According to BEEF-vdW, on RPBE's structures, the (1 1 1) surface of nickel (Ni) (Fm-3m, No. 225) (slab: large) has a H adsorption energy (BEEF-vdW) of -0.31 eV, a ΔE_CO* (BEEF-vdW) of -1.507 eV and a hydrogen adsorption energy minus CO adsorption energy calculated with the BEEF-vdW functional of 1.20 eV.